With DFT-HSE06, we obtain for the N 1s level in β-TaON (P2_1/c) a binding energy from the valence band top of 393.79 eV. Calculations on the Ba 3d level in NiAs-type BaO (reference: barium, in space group 229) with DFT-r2SCAN yield a binding energy from the valence band top of 778.22 eV, a binding energy shift of -2.28 eV, an initial state part of the shift of -3.85 eV and a screening part of the shift of 1.56 eV. With DFT-HSE06, we obtain for the S 2p3/2 level in wurtz-stannite Cu2ZnSiS4 a binding energy from the valence band top of 161.57 eV. With DFT-r2SCAN, we obtain for the O 1s core level of Ca3MgO4 (Pmmm) (reference: IrO2, in space group 136) a binding energy from the valence band top of 527.67 eV, a binding energy shift of -2.33 eV, an initial state part of the shift of -4.18 eV and a screening part of the shift of 1.85 eV. Calculations on the Cu 2p level in CuAl3P2Se2 (P-4m2) (reference: copper, in space group 225) with DFT-r2SCAN yield a binding energy from the valence band top of 932.23 eV, a binding energy shift of -0.47 eV, an initial state part of the shift of -1.70 eV and a screening part of the shift of 1.23 eV. Calculations on the P 2p level in ScPS4 (P-1) (reference: CoP, in space group 62) with DFT-r2SCAN yield a binding energy from the valence band top of 130.89 eV, a binding energy shift of 1.39 eV, an initial state part of the shift of 0.22 eV and a screening part of the shift of 1.17 eV. Calculations on the O 1s core level of La2NiO4 (Cmce) (reference: IrO2, in space group 136) with DFT-r2SCAN yield a binding energy from the valence band top of 529.13 eV, a binding energy shift of -0.87 eV, an initial state part of the shift of -1.97 eV and a screening part of the shift of 1.09 eV. Calculations on the S 2p core level of AgCd2GaS4 (Pmn21) (reference: 2H-TaS2, in space group 194) with DFT-r2SCAN yield a binding energy from the valence band top of 160.99 eV, a binding energy shift of 0.18 eV, an initial state part of the shift of -0.41 eV and a screening part of the shift of 0.59 eV. With DFT-HSE06, we obtain for the As 3d5/2 core level of MgGeAs2 (I-42d) a binding energy from the valence band top of 39.76 eV. With DFT-HSE06, we obtain for the Zn 2p3/2 level in BaZn2Si2O7 (Cmcm) a binding energy from the valence band top of 1016.35 eV. Calculations on the Zr 3d5/2 level in monoclinic ZrO2 (P2_1/c) with DFT-HSE06 yield a binding energy from the valence band top of 178.05 eV. Calculations on the Ga 2p level in ordered CuGaSe0.5S1.5 (C2) (reference: gallium, in space group 64) with DFT-r2SCAN yield a binding energy from the valence band top of 1117.56 eV, a binding energy shift of 1.16 eV, an initial state part of the shift of 0.32 eV and a screening part of the shift of 0.84 eV. With DFT-r2SCAN, we obtain for the Sr 3d level in Sr3ScRhO6 (R-3c) (reference: strontium, in space group 225) a binding energy from the valence band top of 132.23 eV, a binding energy shift of -1.97 eV, an initial state part of the shift of -3.48 eV and a screening part of the shift of 1.51 eV. Calculations on the O 1s level in Cr2O3 (R-3c) (reference: IrO2, in space group 136) with DFT-r2SCAN yield a binding energy from the valence band top of 529.30 eV, a binding energy shift of -0.70 eV, an initial state part of the shift of -1.84 eV and a screening part of the shift of 1.14 eV. Calculations on the La 3d5/2 core level of BaLa2O4 (Pnma) with DFT-HSE06 yield a binding energy from the valence band top of 826.57 eV. Calculations on the Al 2p3/2 level in ordered In0.5Al0.5Sb (I-42d) with DFT-HSE06 yield a binding energy from the valence band top of 72.99 eV.